crystal & space group & case & functional & remark & result & experimental value \\
\hline
rhombohedral VWCN & No. 160 & - & RPBE & - & volume 10 Å³ per atom & - \\
SrSiO3 & Pm-3m & - & r²SCAN & - & mean electron effective mass 0.34 electron masses & - \\
trigonal TlPd$_{2}$Se$_{3}$ & No. 164 & - & r2SCAN+rVV10 & - & shear modulus 19 GPa; Young's modulus 50 GPa & - \\
CaH2O2 & P-3m1 & sheet, 3 layers & PET-OMat-S+D3(BJ) (machine-learned potential) & - & cleavage energy 0.6 J/m² & - \\
orthorhombic SnS & No. 62 & - & a calculation of effective masses (r2SCAN on HSE06+D3's structure, without spin-orbit coupling) & - & hole mass in the lightest direction 0.17 mₑ; hole mass in the heaviest direction 1.70 mₑ; holes' distance to the next band at their edge 0.44 eV; electrons' least distance to the next band, among the states near their edge 0.60 eV; holes' least distance to the next band, among the states near their edge 0.00 eV; distance from the electrons' edge to the other spin's 0.00 eV & hole mass 0.95 m_e (orthorhombic, density-of-states) \\
cubic MoZn$_{3}$ & No. 221 & - & r²SCAN & - & width of the hyperbolic range of photon energy 0.00 eV; chroma C* 8; lightness L* 71; redness a* 1; yellowness b* -8; least plasma energy over polarisations 4.02 eV & - \\
tetragonal TiNbRu$_{2}$ & No. 123 & - & PBEsol & - & lattice constant a 4.373 Å; lattice constant c 3.097 Å & - \\
β-SiC & - & -2.4% uniaxial deformation along [110] & PBE+D3(BJ) & - & mean electron effective mass 0.29 electron masses & unstrained SiC (zincblende, F-43m): electron mass 0.31 m_e \\
delta-WN & - & constrained to the WC lattice & PBEsol & - & calculated band gap 0.0 eV & - \\
monoclinic Ca$_{5}$Si$_{2}$N$_{6}$ & No. 12 & - & r²SCAN & without LO-TO splitting & highest zone-center phonon frequency 809 cm⁻¹ & - \\
orthorhombic Fe$_{2}$O(BO$_{3}$) & No. 62 & - & r²SCAN & - & formation energy -1.9 eV per atom & - \\
LuOI & Pmmn & - & r2SCAN+D4 & - & density 6.83 g/cm³; energy above competing phases 48 meV/atom & - \\